Compound; Symmetry; Case; Method; Result; experiment
orthorhombic molybdenum(VI) oxide (MoO₃); Ama2, #40; -; HSE06; calculated electronic band gap 2.77 eV; MoO3 (Pnma): band gap 2.9 eV
monoclinic Mg₂In₁₂Sn₅; C2/m, #12; -; r²SCAN; "In 5s electron count per atom (filled states) 1.3; band center ε_5s − EF of occupied In states -5.07 eV; In 5p electron count per atom (filled states) 1.9; band center ε_5p − EF of occupied In states -3.35 eV; Sn 5s electron count per atom (filled states) 1.5; band center ε_5s − EF of occupied Sn states -6.79 eV"; -
hexagonal NiPdSi; P6̄2m, #189; -; r²SCAN; "principal component of the electric field gradient at the nickel site 0.88 ×10²¹ V/m²; ηQ(Ni) 0.71; modulus of the nickel nuclear quadrupole coupling e²Qq/h 3.46 MHz; highest ν_NQR(Ni) 1.87 MHz"; -
rhombohedral CaAg₄ZnIn₂; R3̄m, #166; -; r²SCAN; "⟨V_Bader⟩(Ca) 14.5 Å^3; ⟨V_Bader⟩(Ag) 22.3 Å^3; ⟨V_Bader⟩(Zn) 14.4 Å^3; ⟨V_Bader⟩(In) 22.8 Å^3"; -
monoclinic NaBaSbS₃; P2₁/c, #14; -; r²SCAN+rVV10 and r²SCAN; "Fröhlich coupling constant α for electrons 1.96; Eb (electron polaron) 55 meV; hole–LO-phonon Fröhlich coupling αh 2.40; E_bind of the hole polaron 68 meV; h⁺ polaron eff. mass 1.8 mₑ; effective LO phonon energy ħω_LO 27 meV"; -
cubic yttrium gallium garnet (Y₃Ga₅O₁₂); Ia3̄d, #230; -; r²SCANh; "ε_inf 3.68; frequency of the softest optical mode at the Brillouin-zone center 107 cm⁻¹; frequency of the highest optical mode at the Γ point (LO–TO splitting included) 764 cm⁻¹"; electronic permittivity 3.72 (garnet)
orthorhombic titanium (Ti); Cmcm, #63; (001) face, terminated by Ti over Ti; r²SCAN; surface energy per unit area 1.96 J/m2; Ti (phase not stated): mean surface energy 1.69 J/m² (at melting point)
trigonal K₂U(PO₄)₂; P3̄, #147; -; r²SCAN+U; net magnetization 0.15 μ_B/atom; -
hexagonal Ce₃AgGeS₇; P6₃, #173; at 600 kelvin; r²SCAN; "frequency below which phonons contribute 50% of κL in 100 nm grains 43 cm⁻¹; frequency below which phonons contribute 90% of κL in 100 nm grains 93 cm⁻¹"; -
cubic Ca₃FeScSi₃O₁₂; Ia3̄, #206; -; r²SCAN+U; volume 11.2 Å³/atom; -
La2Pt3CuGe4; P-4m2; -; r²SCAN; "Cu 3d electron count per atom (filled states) 9.7; band center ε_3d − EF of occupied Cu states -3.11 eV; Ge 4s electron count per atom (filled states) 1.4; band center ε_4s − EF of occupied Ge states -9.02 eV; Ge 4p electron count per atom (filled states) 2.8; band center ε_4p − EF of occupied Ge states -3.52 eV"; -
hexagonal arsenic pentafluoride (AsF₅); P6₃/mmc, #194; -; r²SCAN+rVV10; "mean on-site interatomic force constant (IFC) for As 905 N/m; mean on-site interatomic force constant (IFC) for F 214 N/m"; -